Calculated properties

When TiBeGe in P63/mmc is calculated with r²SCAN, the r2SCAN square-wire resistivity ρ (w = 8 nm, T = 300 K) is 44.0 micro-ohm cm.